Calculated properties

MnO4Se in Pnma, T = 300 K by r2SCAN+U => single-grain lattice thermal conductivity κl (a axis, 100 nm grain) 1.7 W/m·K, b-axis lattice thermal conductivity of a single 100 nm grain 1.6 W/m·K, lattice thermal conductivity κL of an individual 100 nm crystallite along the c axis 1.3 W/m·K
K2SrP4O12 in I-4, at 600 K by DFT (r2SCAN) => single-grain lattice thermal conductivity κl (a axis, 100 nm grain) 0.72 W/m·K, b-axis lattice thermal conductivity of a single 100 nm grain 0.72 W/m·K, lattice thermal conductivity κL of an individual 100 nm crystallite along the c axis 0.56 W/m·K
CrSbS3 in Pnma, at 600 K by r2SCAN+rVV10 => single-grain lattice thermal conductivity κl (a axis, 100 nm grain) 0.88 W/m·K, b-axis lattice thermal conductivity of a single 100 nm grain 3.4 W/m·K, lattice thermal conductivity κL of an individual 100 nm crystallite along the c axis 0.70 W/m·K
Ca3Se4Sr in P4/mmm, T = 300 K by r2SCAN+rVV10 => single-grain lattice thermal conductivity κl (a axis, 100 nm grain) 7.3 W/m·K, b-axis lattice thermal conductivity of a single 100 nm grain 7.3 W/m·K, lattice thermal conductivity κL of an individual 100 nm crystallite along the c axis 4.5 W/m·K
HoKO12P4 in C2/c, T = 300 K by DFT (r2SCAN) => single-grain lattice thermal conductivity κl (a axis, 100 nm grain) 1.4 W/m·K, b-axis lattice thermal conductivity of a single 100 nm grain 1.1 W/m·K, lattice thermal conductivity κL of an individual 100 nm crystallite along the c axis 1.2 W/m·K
Ba3O9Ru2Sr in C2/c, T = 300 K by DFT (r2SCAN) => single-grain lattice thermal conductivity κl (a axis, 100 nm grain) 0.82 W/m·K, b-axis lattice thermal conductivity of a single 100 nm grain 0.77 W/m·K, lattice thermal conductivity κL of an individual 100 nm crystallite along the c axis 0.77 W/m·K
IrPTe in P2_1/c, T = 300 K by DFT (r2SCAN) => single-grain lattice thermal conductivity κl (a axis, 100 nm grain) 15 W/m·K, b-axis lattice thermal conductivity of a single 100 nm grain 15 W/m·K, lattice thermal conductivity κL of an individual 100 nm crystallite along the c axis 17 W/m·K
RbNdP4O12 in C2/c, at 300 K by DFT (r2SCAN) => single-grain lattice thermal conductivity κl (a axis, 100 nm grain) 1.2 W/m·K, b-axis lattice thermal conductivity of a single 100 nm grain 1.1 W/m·K, lattice thermal conductivity κL of an individual 100 nm crystallite along the c axis 1.0 W/m·K